First-principles data

r2SCAN with HSE06 band edges gives the point defect v$_{\mathrm{Cd}}$ in orthorhombic CdZn$_{4}$Se$_{4}$S [Imm2] (remark: further charges may be stable) a zero-phonon line for electron capture in charge state -1 of 1.28 eV, a Franck-Condon shift d$_{FC}$ for capture of an electron by a center of charge -1 of 0.44 eV, a mean phonon energy of the q → q − 1 electron-capture transition with q = -1 of 18 meV, a S (Huang–Rhys, lower bound) for e⁻ capture at q = -1 of 24.4, a classical electron capture barrier for charge state -1 of 0.41 eV and a PL peak position for radiative electron capture by the -1 charge state of 0.84 eV.
r2SCAN with HSE06 band edges gives the point defect K$_{\mathrm{Ba}}$ in monoclinic BaSi(PO$_{4}$)$_{2}$ [C2/m] (remark: further charges may be stable) a zero-phonon line for electron capture in charge state 0 of 6.19 eV, a Franck-Condon shift d$_{FC}$ for capture of an electron by a center of charge 0 of 1.29 eV, a mean phonon energy of the q → q − 1 electron-capture transition with q = 0 of 87 meV, a S (Huang–Rhys, lower bound) for e⁻ capture at q = 0 of 14.9, a classical electron capture barrier for charge state 0 of 4.62 eV and a PL peak position for radiative electron capture by the 0 charge state of 4.89 eV.
r2SCAN with HSE06 band edges predicts that the point defect v$_{\mathrm{O}}$ in rhombohedral Ba$_{2}$MgB$_{6}$O$_{12}$ [R-3] (18f (0.05, 0.22, 0.41)) has a ZPL for capture of a valence-band hole (initial charge state -1) of 5.81 eV, a Franck–Condon shift for hole capture at charge -1 of 1.09 eV, a mean phonon energy E$_{ph}$ for capture of a hole by the -1 charge state of 120 meV, a classical barrier for nonradiative hole capture in charge state -1 of 5.14 eV, a photoluminescence peak energy for radiative recombination of a valence-band hole with the defect in charge state -1 of 4.73 eV and an emission FWHM at 300 K for hole capture in charge state -1 of 0.86 eV.
r2SCAN with HSE06 band edges predicts that the point defect v$_{\mathrm{Mg}}$ in tetragonal MgZn$_{3}$S$_{4}$ [I-42m] (remark: further charges may be stable) has a zero-phonon line for electron capture in charge state -1 of 2.03 eV, a Franck-Condon shift d$_{FC}$ for capture of an electron by a center of charge -1 of 0.46 eV, a mean phonon energy of the q → q − 1 electron-capture transition with q = -1 of 25 meV, a S (Huang–Rhys, lower bound) for e⁻ capture at q = -1 of 18.4, a classical electron capture barrier for charge state -1 of 1.36 eV and a PL peak position for radiative electron capture by the -1 charge state of 1.58 eV.